Simulation summary

Compound; Space group; Method; Result
Li₄FeO₅; P-1; r²SCAN+U; "unit cell volume (Z = 2) 166.0 Å³; volume per atom 8.300 Å³"
CoNi₃Pt₂; P3m1; r²SCAN; "unit cell volume 75.48 Å³; number of atoms in the cell 6"